Crystal, Space group, Method, Result
Al2 B2 Co3, Cmmm, DFT-r2SCAN, formation energy relative to the convex hull 46 meV atom⁻¹; crystal binding energy relative to isolated atoms 5.16 eV per atom; electronic density of states at the Fermi level N(E_F) 0.29 per eV per atom; γ_band 4.83 mJ/(mol K²); theoretical density 6.20 g/cm^3
CuPtO4, P21/c, DFT-r2SCAN, formation energy relative to the convex hull 80 meV atom⁻¹; crystal binding energy relative to isolated atoms 3.99 eV per atom; electronic density of states at the Fermi level N(E_F) 0.30 per eV per atom; γ_band 4.20 mJ/(mol K²); theoretical density 8.74 g/cm^3; ΔH_f (incl. SOC) -0.514 eV per atom
Al3 Ca1 Ge1, I4mm, DFT-r2SCAN, formation energy relative to the convex hull 90 meV atom⁻¹; crystal binding energy relative to isolated atoms 3.61 eV per atom; electronic density of states at the Fermi level N(E_F) 0.50 per eV per atom; γ_band 5.85 mJ/(mol K²); theoretical density 3.14 g/cm^3
Mg3 Pt2 Sc3, P-62m, DFT-r2SCAN, formation energy relative to the convex hull 25 meV atom⁻¹; crystal binding energy relative to isolated atoms 4.30 eV per atom; electronic density of states at the Fermi level N(E_F) 0.64 per eV per atom; γ_band 12.08 mJ/(mol K²); theoretical density 6.08 g/cm^3; ΔH_f (incl. SOC) -0.715 eV per atom
Cu6 Ga1 Zn5, Cmmm, DFT-r2SCAN, formation energy relative to the convex hull 13 meV atom⁻¹; crystal binding energy relative to isolated atoms 2.90 eV per atom; electronic density of states at the Fermi level N(E_F) 0.22 per eV per atom; γ_band 6.1 mJ/(mol K²); theoretical density 8.59 g/cm^3
YSc5Ga6, Immm, DFT-r2SCAN, formation energy relative to the convex hull 77 meV atom⁻¹; crystal binding energy relative to isolated atoms 4.06 eV per atom; electronic density of states at the Fermi level N(E_F) 0.43 per eV per atom; γ_band 12.1 mJ/(mol K²); theoretical density 5.25 g/cm^3
Au5ZnIn, Cmcm, DFT-r2SCAN, formation energy relative to the convex hull 23 meV atom⁻¹; crystal binding energy relative to isolated atoms 3.14 eV per atom; electronic density of states at the Fermi level N(E_F) 0.25 per eV per atom; γ_band 4.20 mJ/(mol K²); theoretical density 15.24 g/cm^3; ΔH_f (incl. SOC) -0.144 eV per atom
Pd7 Zr3, C2/m, DFT-r2SCAN, formation energy relative to the convex hull 60 meV atom⁻¹; crystal binding energy relative to isolated atoms 5.33 eV per atom; electronic density of states at the Fermi level N(E_F) 0.51 per eV per atom; γ_band 12.1 mJ/(mol K²); theoretical density 10.22 g/cm^3
Rh1 S8 V4, P-1, DFT-r2SCAN, formation energy relative to the convex hull 18 meV atom⁻¹; crystal binding energy relative to isolated atoms 4.74 eV per atom; electronic density of states at the Fermi level N(E_F) 0.15 per eV per atom; γ_band 4.7 mJ/(mol K²); theoretical density 4.22 g/cm^3
La2AgZn5, Cmcm, DFT-r2SCAN, formation energy relative to the convex hull 20 meV atom⁻¹; crystal binding energy relative to isolated atoms 2.61 eV per atom; electronic density of states at the Fermi level N(E_F) 0.70 per eV per atom; γ_band 13.20 mJ/(mol K²); theoretical density 7.05 g/cm^3
BaCu2Ge2, P4/nmm, DFT-r2SCAN, formation energy relative to the convex hull 78 meV atom⁻¹; crystal binding energy relative to isolated atoms 3.82 eV per atom; electronic density of states at the Fermi level N(E_F) 0.49 per eV per atom; γ_band 5.75 mJ/(mol K²); theoretical density 6.79 g/cm^3
Ce3 Cu4 Ge4, Immm, DFT-r2SCAN, formation energy relative to the convex hull 24 meV atom⁻¹; crystal binding energy relative to isolated atoms 4.52 eV per atom; electronic density of states at the Fermi level N(E_F) 0.65 per eV per atom; γ_band 16.8 mJ/(mol K²); theoretical density 7.72 g/cm^3